Simulation summary

HSE06 run on monoclinic intermetallic Ti10AlGa (space group C2/m, monoclinic) finished: calculated E_g = 0.00 eV
MACE-MPA-0 (machine-learned potential) run on hexagonal Sc10Ge3Te3 (space group P-62m, hexagonal), Bi on the Sc site (next to 3 Ge, 10 Sc and 2 Te), 1 out of 20 finished: substitutional energy = 1.39 eV
r²SCAN+rVV10 run on melt-quenched amorphous Si23Se77 (remark: a learned potential made the glass; this method failed its lab check; its conductivities tend to be low) finished: harmonic (Allen-Feldman) thermal conductivity at 100 K = 0.118 W/(m K), harmonic (Allen-Feldman) thermal conductivity at 150 K = 0.128 W/(m K), harmonic (Allen-Feldman) thermal conductivity at 200 K = 0.134 W/(m K), harmonic (Allen-Feldman) thermal conductivity at 250 K = 0.137 W/(m K), harmonic (Allen-Feldman) thermal conductivity at 400 K = 0.142 W/(m K), harmonic (Allen-Feldman) thermal conductivity at 500 K = 0.143 W/(m K)
r²SCAN run on ZrCo2Ge2 (space group I4/mmm) finished: bulk resistivity times mean free path along the axis where the product is largest = 20.6 ×10⁻¹⁶ Ω m²
r²SCAN run on tetragonal intermetallic MgVNi14 (space group P4/mmm, tetragonal) finished: V/N = 10.9 Å³ per atom
r²SCAN run on tetragonal intermetallic WMo4Cr (space group P4/mmm, tetragonal) finished: heat of formation = 0.09 eV/atom
MS-PBEl run on TaSe2H (space group R3m) finished: directionally averaged hole effective mass (harmonic mean) = 1.011 m₀
r²SCAN run on cubic intermetallic CaYZnGa (space group F-43m, cubic) finished: yttrium 4d occupation number per atom = 2.3, centroid of the occupied Y 4d PDOS (E_F = 0) = -2.02 eV, zinc 3d occupation number per atom = 10, centroid of the occupied Zn 3d PDOS (E_F = 0) = -7.46 eV, gallium 4s occupation number per atom = 1.4, centroid of the occupied Ga 4s PDOS (E_F = 0) = -6.18 eV